{"formula": "Ag2Y6Ge", "sg": "No. 189", "xc": "r2SCAN", "energy above hull [meV/atom]": 69, "cohesive energy [eV/atom]": 4.17, "states at Fermi level [per eV per atom]": 0.67, "unenhanced Sommerfeld coefficient [mJ/(mol K²)]": 14.22, "density [g/cm³]": 5.60}